{"formula": "NaLiSc2S4", "sg": "P4/mmm", "xc": "PET-OMAD-S (machine-learned potential)", "unit cell volume [Å³]": 141.9, "number of formula units Z": 1, "volume per atom [Å³]": 17.74}
{"formula": "delta-Ni2Al3", "xc": "DFT-PBEsol", "unit cell volume (Z = 1) [Å³]": 67.42, "volume per atom [Å³]": 13.48}
{"formula": "Ga3AlSb4", "sg": "P3m1", "xc": "optB86b-vdW", "unit cell volume [Å³]": 235.2, "number of formula units Z": 1, "volume per atom [Å³]": 29.41}
{"formula": "Ti3AlC4", "sg": "Pm-3m", "xc": "DFT (r2SCAN)", "unit cell volume (Z = 1) [Å³]": 80.32}
{"formula": "CsReBr2Cl2", "sg": "C2/c", "xc": "r2SCAN+rVV10", "unit cell volume (24 atoms) [Å³]": 731.0}
{"formula": "Y3PS2", "sg": "P-3m1", "xc": "DFT-PBEsol", "unit cell volume [Å³]": 125.6, "number of atoms in the cell": 6}
{"formula": "ZrCuSiP", "sg": "P4/nmm", "xc": "DFT (r2SCAN)", "unit cell volume (Z = 2) [Å³]": 121.7, "volume per atom [Å³]": 15.22}
{"formula": "GeHfCSn", "sg": "P3m1", "xc": "PET-OMAD-S (machine-learned potential)", "unit cell volume (4 atoms) [Å³]": 76.70}
{"formula": "ordered Ga0.75Al0.25P0.25As0.75", "sg": "Amm2", "xc": "PET-OMat-S (machine-learned potential)", "unit cell volume (16 atoms) [Å³]": 368.0}
{"formula": "CaSiO3", "sg": "C2/c", "xc": "DFT (r2SCAN)", "unit cell volume (Z = 8) [Å³]": 499.6}
{"formula": "InAl4BN6", "sg": "Cm", "xc": "PET-MAD-S 1.6 (machine-learned potential)", "unit cell volume [Å³]": 252.0, "number of atoms in the cell": 24}
{"formula": "Pb2SnSi3C6", "sg": "P1", "xc": "DFT (r2SCAN)", "unit cell volume [Å³]": 168.0, "number of formula units Z": 1, "volume per atom [Å³]": 14.00}
{"formula": "PtTlBi", "sg": "F-43m", "xc": "r2SCAN+rVV10", "unit cell volume (Z = 4) [Å³]": 298.0}
{"formula": "Zr2Co2Li", "sg": "Immm", "xc": "PET-OMat-S (machine-learned potential)", "unit cell volume (10 atoms) [Å³]": 157.1}
{"formula": "Ca2PtAu", "sg": "Amm2", "xc": "rSCAN", "unit cell volume [Å³]": 192.3, "number of atoms in the cell": 8}
{"formula": "rock-salt LaTe", "xc": "PET-MAD-S 1.6 (machine-learned potential)", "unit cell volume (Z = 4) [Å³]": 268.4}
{"formula": "AgPdF6", "sg": "P-1", "xc": "DFT (r2SCAN)", "unit cell volume (Z = 2) [Å³]": 212.6}
{"formula": "Cs2FeF7", "sg": "I4/mmm", "xc": "hybrid DFT (HSE06)", "unit cell volume [Å³]": 785.6, "number of formula units Z": 4}
{"formula": "fluorite TiO2", "sg": "Fm-3m", "xc": "vdW-DF-C09", "unit cell volume [Å³]": 109.8, "number of atoms in the cell": 12}
{"formula": "RhCuB", "sg": "Fdd2", "xc": "DFT (r2SCAN)", "unit cell volume [Å³]": 543.8, "number of atoms in the cell": 48}
{"formula": "CsSbP2", "sg": "Fd-3m", "xc": "DFT-PBE", "unit cell volume [Å³]": 1521, "number of atoms in the cell": 32}
{"formula": "Co2TaAl3", "sg": "Cmmm", "xc": "OFR2", "unit cell volume [Å³]": 159.4, "number of atoms in the cell": 12, "volume per atom [Å³]": 13.28}
{"formula": "ScNbO4", "sg": "Cmmm", "xc": "DFT-PBEsol", "unit cell volume [Å³]": 141.3, "number of atoms in the cell": 12}
{"formula": "Mo3W", "sg": "Pm-3n", "xc": "DFT-PBEsol", "unit cell volume (8 atoms) [Å³]": 125.4, "volume per atom [Å³]": 15.68}
{"formula": "Ta6NiGe2", "sg": "P-62m", "xc": "DFT (r2SCAN)", "unit cell volume [Å³]": 148.3, "number of atoms in the cell": 9}
{"formula": "In4AsSb3", "sg": "Amm2", "xc": "PET-OMat-S (machine-learned potential)", "unit cell volume [Å³]": 556.7, "number of formula units Z": 2}
{"formula": "PtO2F", "sg": "C2221", "xc": "vdW-DF-C09", "remark": "doubtful: it relaxed to a cell whose proportions differ from the given one's by over 8%", "unit cell volume [Å³]": 187.8, "number of atoms in the cell": 16}
{"formula": "SrIrCuO5", "sg": "C2/c", "xc": "DFT (r2SCAN)", "unit cell volume (Z = 4) [Å³]": 405.7, "volume per atom [Å³]": 12.68}
{"formula": "ordered Sn0.25Ge1.75C", "sg": "P3m1", "xc": "PET-MAD-S 1.6 (machine-learned potential)", "unit cell volume (12 atoms) [Å³]": 190.5}
{"formula": "Ca2OTe", "sg": "P4/nmm", "xc": "r2SCAN+D4", "unit cell volume (Z = 2) [Å³]": 181.7}
{"formula": "Co2Rh4Ni5", "sg": "P-1", "xc": "DFT-PBEsol", "unit cell volume (11 atoms) [Å³]": 128.6}
{"formula": "KPdF3", "sg": "Pm-3m", "xc": "DFT (r2SCAN)", "unit cell volume (5 atoms) [Å³]": 79.80}